Simulation summary

* CaAl2As2 [P63/mmc, #194]: PET-OMat-S (machine-learned potential) volume of the unit cell 237.0 Å³, number of atoms in the cell 10
* Ba2ZrTe2Se2 [I4/mmm, #139]: r²SCAN+rVV10 volume of the unit cell (Z = 2) 472.2 Å³
* KNaTc2Cl12 [R-3m]: PBEsol volume of the unit cell (hexagonal axes, 48 atoms) 1172 Å³
* Ba2Ag2Se3 [C2/m]: N12 volume of the unit cell 779.3 Å³, number of formula units Z 4, volume per atom 27.83 Å³
* CoNiCuSn2 [P3m1, #156]: HISS volume of the unit cell (Z = 1) 76.17 Å³
* CdAlBiSe [R3m, #160]: PBEsol volume of the unit cell (hexagonal axes, Z = 3) 359.6 Å³
* Tb2LuPt [Pnma, #62]: r2SCAN volume of the unit cell (Z = 4) 433.8 Å³
* ZrW [Cmmm, #65]: MACE-MPA-0 (machine-learned potential) volume of the unit cell 75.05 Å³, number of formula units Z 2, volume per atom 18.76 Å³
* ordered Mg0.25Cd0.5Zn0.25O [Amm2, #38]: MACE-MPA-0 (machine-learned potential) volume of the unit cell 231.7 Å³, number of atoms in the cell 16, volume per atom 14.48 Å³
* CaZnO2 [P-4m2]: rigid-ion Morse (force field) (remark: doubtful: it relaxed to a cell whose proportions differ from the given one's by over 8%) volume of the unit cell 50.54 Å³, number of atoms in the cell 4
* K4CdAs2 [R-3m, #166]: PBEsol+D3 volume of the unit cell (hexagonal axes, 21 atoms) 760.0 Å³
* LaAgAuSi2 [F222]: MS0 volume of the unit cell 382.8 Å³, number of atoms in the cell 20